## LaZn2GaGe (space group Imm2, orthorhombic)
r²SCAN results
ε2 at 0.5 eV excluding the intraband (Drude) term: 90
ε2 at 0.75 eV excluding the intraband (Drude) term: 41
ε2 at 1 eV excluding the intraband (Drude) term: 40
ε2 at 1.25 eV excluding the intraband (Drude) term: 38
ε2 at 1.5 eV excluding the intraband (Drude) term: 29
ε2 at 2 eV excluding the intraband (Drude) term: 24

## Ag4SnP10 (space group R3m)
r²SCAN results
ε2 at 0.5 eV excluding the intraband (Drude) term: 0.05
ε2 at 0.75 eV excluding the intraband (Drude) term: 0.07
ε2 at 1 eV excluding the intraband (Drude) term: 0.22
ε2 at 1.25 eV excluding the intraband (Drude) term: 2.4
ε2 at 1.5 eV excluding the intraband (Drude) term: 5.3
ε2 at 2 eV excluding the intraband (Drude) term: 6.2